DFT results

r²SCAN predicts that CsNbN2 in Fd-3m, #227 has a net magnetic moment per formula unit of 0.00 μB.

PBE+U predicts that Gd7Ni5In6Ge3 in P-6, #174 (remark: another spin order may be lower) has a total spin moment of 50.42 μB/formula unit.

r²SCAN gives LaMn6Sn6 in P6/mmm, #191 (remark: the magnetic order is undecided) a net moment per formula unit of 21.61 μB.

r²SCAN predicts that U4HfN5 in I4/mmm, #139 has a magnetic moment of 0.00 μB/formula unit.

PBEsol predicts that PbMoF6 in R-3 has a total spin moment of 2.0 μB per formula unit.

r²SCAN predicts that MnFe in Pmma, #51 has a total magnetic moment of 0.00 μB/formula unit.

r2SCAN+U predicts that Ca2CeMoO6 in P2_1/c, #14 has a total magnetic moment per formula unit of 2.0 μB.

r2SCAN+U gives BaRuF5 in P212121 (remark: the magnetic order is undecided) a total magnetic moment of 1.00 μB per formula unit.